Q: What does r2SCAN+rVV10 give for a (1 0 0)-oriented surface of cubic antiperovskite Sr₃SnO (top layer Sr₂O, then SrSn)?
A: The workfunction is 3.0 eV.

Q: What does r2SCAN+U give for manganese metasilicate garnet?
A: The effective valence band density of states (300 K) is 6.2e+20 cm^-3, the splitting between the top valence band and the next same-spin band is 0.00 eV and the energy separation between the spin-up and spin-down valence-band maxima is 0.65 eV.

Q: What does DFT (r2SCAN) give for a (1 1 1)-oriented surface of double perovskite barium zinc tungstate (top layer half a layer of Zn, then BaO₃)?
A: The outward relaxation of surface Zn atoms relative to the slab center is -0.62 angstrom.

Task: estimate the r2SCAN+rVV10 result for a-Si₂₅.₂Zr₆.₄Al₃.₄Ca₂.₆O₄₄.₉N₁₇.₄ (remark: a learned potential made the glass).
Answer: mass density ρm 3.21 g/cm³